When Im-3 IrP3(100) on I4mm BaSrTi2O6(110) [perovskite (100)] is calculated with r2SCAN+rVV10, the ideal work of separation is 1.10 J/m^2, the shortest distance across the interface is 1.64 Å and the interfacial dipole energy is 4.12 eV.